Calculated properties

Crystal; Space group; Method; Remark; Result
MgHg2Te3; Cc, no. 9; r2SCAN+SOC; The undoped crystal's own electrons and holes change the coefficient by 10 μV/K or more up to 10¹⁸ per cm³ at 600 K and up to 10¹⁹ at 900 K, and the second set's often at heavier doping and lower temperature too. Those values, of which some even have their sign reversed, hang on the gap, and on giving electrons and holes the same relaxation time. r2SCAN usually makes a gap too narrow. HSE06 gives these bands a gap of 0.77 eV; "Seebeck coefficient at zero doping and T = 300 K -594 μV K⁻¹; Seebeck coefficient at zero doping and T = 600 K -286 μV K⁻¹; Seebeck coefficient at zero doping and T = 900 K -188 μV K⁻¹"
PtSi3P2; P1, no. 1; r2SCAN+SOC; The undoped crystal's own electrons and holes change the coefficient by 10 μV/K or more up to 10¹⁹ per cm³ at 900 K, and the second set's often at heavier doping and lower temperature too. Those values hang on the gap, and on giving electrons and holes the same relaxation time. r2SCAN usually makes a gap too narrow. HSE06 gives these bands a gap of 1.00 eV; "Seebeck coefficient at zero doping and T = 600 K -156 μV K⁻¹; Seebeck coefficient at zero doping and T = 900 K -139 μV K⁻¹"
HfNi3; R-3m, no. 166; HSE06+SOC; -; "Seebeck coefficient Sa of the undoped material at 300 K 2 μV K⁻¹; Seebeck coefficient Sa of the undoped material at 600 K 9 μV K⁻¹; Seebeck coefficient Sa of the undoped material at 900 K 20 μV K⁻¹; thermopower S (undoped, c direction, 300 K) -23 μV K⁻¹; thermopower S (undoped, c direction, 600 K) -27 μV K⁻¹; thermopower S (undoped, c direction, 900 K) -17 μV K⁻¹"
KMgBi; P4/nmm, no. 129; r2SCAN+SOC; The undoped crystal's own electrons and holes change the coefficient by 10 μV/K or more up to 10¹⁸ per cm³ at 600 K and up to 10¹⁹ at 900 K, and the second set's often at heavier doping and lower temperature too. Those values, of which some even have their sign reversed, hang on the gap, and on giving electrons and holes the same relaxation time. r2SCAN usually makes a gap too narrow. HSE06 gives these bands a gap of 0.46 eV; "Seebeck coefficient at zero doping and T = 300 K -449 μV K⁻¹; Seebeck coefficient at zero doping and T = 600 K -241 μV K⁻¹; Seebeck coefficient at zero doping and T = 900 K -180 μV K⁻¹"
AgInGa4Te8; C2; HSE06+SOC; -; "Seebeck coefficient S of the undoped material in its most conductive direction at 600 K -394 μV K⁻¹; Seebeck coefficient S of the undoped material in its most conductive direction at 900 K -298 μV K⁻¹; 600 K undoped thermopower along the axis of second-highest σ -384 μV K⁻¹; 900 K undoped thermopower along the axis of second-highest σ -296 μV K⁻¹; S (undoped, third-best conducting axis, 600 K) -328 μV K⁻¹; S (undoped, third-best conducting axis, 900 K) -222 μV K⁻¹"
MgAs2; I4_122, no. 98; HSE06+SOC; -; Seebeck coefficient at zero doping and T = 900 K -473 μV K⁻¹
chalcopyrite CdGeAs2; -; r2SCAN+SOC; The undoped crystal's own electrons and holes change the coefficient by 10 μV/K or more up to 10¹⁹ per cm³ at 600 K and up to 10¹⁹ at 900 K, and the second set's often at heavier doping and lower temperature too. Those values, of which some even have their sign reversed, hang on the gap, and on giving electrons and holes the same relaxation time. r2SCAN usually makes a gap too narrow. HSE06 gives these bands a gap of 0.52 eV; "Seebeck coefficient at zero doping and T = 300 K -172 μV K⁻¹; Seebeck coefficient at zero doping and T = 600 K -110 μV K⁻¹; Seebeck coefficient at zero doping and T = 900 K -85 μV K⁻¹"
MoS2; P6_3/mmc, no. 194; r2SCAN+SOC; -; Seebeck coefficient Sa of the undoped material at 900 K -273 μV K⁻¹
CuTe2Br; P2_1/c, no. 14; r2SCAN+SOC; The undoped crystal's own electrons and holes change the coefficient by 10 μV/K or more up to 10¹⁸ per cm³ at 600 K and up to 10²⁰ at 900 K, and the second set's often at heavier doping and lower temperature too. Those values, of which some even have their sign reversed, hang on the gap, and on giving electrons and holes the same relaxation time. r2SCAN usually makes a gap too narrow. HSE06 gives these bands a gap of 1.25 eV; "Seebeck coefficient at zero doping and T = 600 K -283 μV K⁻¹; Seebeck coefficient at zero doping and T = 900 K -230 μV K⁻¹"
La2Ag2O2SeS; P4mm, no. 99; r2SCAN+SOC; -; Seebeck coefficient at zero doping and T = 900 K -431 μV K⁻¹
Ag2SiP2; I-42d, no. 122; HSE06+SOC; -; "Seebeck coefficient at zero doping and T = 300 K -201 μV K⁻¹; Seebeck coefficient at zero doping and T = 600 K -142 μV K⁻¹; Seebeck coefficient at zero doping and T = 900 K -123 μV K⁻¹"